{"formula": "Mg3ZnO4", "sg": "P4/mmm", "xc": "DFT-PBE", "conventional cell volume [Å³]": 77.98, "number of formula units Z": 1}
{"formula": "CuBe2BS4", "sg": "I-42m", "xc": "DFT-HSE06", "unit cell volume [Å³]": 227.5, "number of formula units Z": 2}
{"formula": "VTaSi2", "sg": "Pmmm", "xc": "PET-OMAD-S (machine-learned potential)", "cell volume [Å³]": 56.30, "number of formula units Z": 1, "volume per atom [Å³]": 14.07}
{"formula": "TaMo3As4", "sg": "Pmm2", "xc": "DFT-PBE", "conventional cell volume (8 atoms) [Å³]": 133.5, "volume per atom [Å³]": 16.68}